{"compound": "RbSe", "space_group": "P31m", "system": "K substituting for Rb (site 1 of 2), 1 in 18", "method": "SCAN", "remark": "doubtful: it includes the strain energy of another functional's geometry", "energy of substitution [eV]": -0.01}